Simulation summary

When Ag2 Ge1 O6 Te1 [P-31c] (absolute temperature 600 K) is calculated with r2SCAN meta-GGA, the lattice thermal conductivity (a) is 1.7 W/(m K), the lattice thermal conductivity (b) is 1.7 W/(m K) and the lattice thermal conductivity (c) is 0.68 W/(m K).

We ran r2SCAN meta-GGA on ScMg2Sb [P4/mmm] and found that its states at the Fermi level per eV per atom of its element (Sc 3d) is 1.24, its states at the Fermi level per eV per atom of its element (Sb 5s) is 0.041 and its states at the Fermi level per eV per atom of its element (Sb 5p) is 0.14.

We ran HSE06+D3 on H2 S3 Si2 [P-421c] and found that its volume is 17.5 Å³ per atom.

We ran r2SCAN meta-GGA on LiSbF6 (lithium hexafluoroantimonate) [R-3] and found that its electron Frohlich coupling is 4.50, its electron polaron binding is 273 meV, its electron polaron mass is 3.1 m_e and its mean longitudinal polar phonon is 57 meV.

When rhombohedral lanthanum ferrite (-1.2% equibiaxial strain in (0001)) is calculated with r2SCAN meta-GGA, the lattice constant a is 5.544 Å, the lattice constant c is 13.54 Å, the density is 6.709 g/cm³, the mean distance to the nearest neighbour is 2.074 Å, the shortest distance from Fe to its first shell of neighbours is 1.995 Å and the longest distance from Fe to its first shell of neighbours is 1.995 Å. As measured, unstrained LaFeO3 (orthorhombic, Pnma) has a density of 6.63 g/cm³.

When Au3 Cu12 Ni1 [P4/mmm] is calculated with r2SCAN meta-GGA, the interband ε2 (0.5 eV) is 200, the interband ε2 (0.75 eV) is 61, the interband ε2 (1 eV) is 29, the interband ε2 (1.25 eV) is 17, the interband ε2 (1.5 eV) is 11 and the interband ε2 (2 eV) is 11.

When Bi2Ga2Al2O9 [Pbam] is calculated with r²SCAN shifted to the HSE06 gap, the refractive index at 589 nm (along a) is 2.03, the refractive index at 589 nm (along b) is 2.04 and the refractive index at 589 nm (along c) is 2.01.

We ran r2SCAN meta-GGA on Ga1 Ti3 [P63/mmc] (keeping the Ti3Sn lattice) (remark: without LO-TO splitting) and found that its highest zone-center phonon frequency is 253 cm⁻¹.

When Ag2 O11 Ta4 [R-3c] is calculated with r2SCAN meta-GGA (remark: without LO-TO splitting), the highest zone-center phonon frequency is 883 cm⁻¹.

We ran r2SCAN meta-GGA on Cd1 Mg1 O2 [Pna21] and found that its net magnetic moment is 0.00 μB per atom.

When the V_Zn defect in ZnBr2 (zinc bromide) [I41/acd] is calculated with r²SCAN+rVV10 with HSE06 band edges, the unpaired electrons (charge +1) is 1, the unpaired electrons (charge 0) is 0.00, the unpaired electrons (charge -1) is 1 and the unpaired electrons (charge -2) is 0.00.

When Ag1 As1 Pt1 [F-43m] is calculated with r2SCAN meta-GGA, the lowest optical phonon at the zone centre (negative if imaginary) is 121.9 cm⁻¹.

We ran N12 on Ag3 Cd1 La1 Si2 [Amm2] (remark: doubtful: it includes the strain energy of another functional's geometry) and found that its formation energy is -0.40 eV per atom.

When K1 S8 Ti6 [P-3] is calculated with r2SCAN meta-GGA, the states at the Fermi level is 0.44 per eV per atom.

When Ca2PbCl6 [P-31m] is calculated with r²SCAN+rVV10, the distance to the next valence band is 0.62 eV.

We ran r2SCAN meta-GGA on Cu1 Pd9 Sb2 [P4/mmm] and found that its interband ε2 (0.5 eV) is 62, its interband ε2 (0.75 eV) is 59, its interband ε2 (1 eV) is 66, its interband ε2 (1.25 eV) is 57, its interband ε2 (1.5 eV) is 40 and its interband ε2 (2 eV) is 26.